DFT results

Q: What does r2SCAN give for Cu4GeMg4Sn3 [P-43m]?
A: The reflectance difference between polarizations at 633 nm is 0 points and the CIELAB a* − b* is 65.